Calculated properties

Task: estimate the r2SCAN meta-GGA result for Ag6(PF6)F6 (space group R-3).
Answer: mass density 5.17 g/cm³, formation energy with respect to competing phases 36 meV/atom, atomisation energy per atom 3.32 eV atom⁻¹ and electronic DOS g(E_F) 0.37 per eV per atom

Q: What does r2SCAN meta-GGA give for parafransoletite (Ca3Be2(HPO4)2(PO4)2·4H2O)?
A: The B_0 is 57 GPa.